DFT results

When Al<sub>2</sub>O<sub>7</sub>Si<sub>2</sub> (#14) is calculated with PBEsol+D3(BJ) (remark: doubtful: it includes the strain energy of another functional's geometry), the formation energy is -2.89 eV per atom. In the lab, Al2O7Si2 (metakaolinite) shows a formation enthalpy of -3341 kJ/mol (298 K).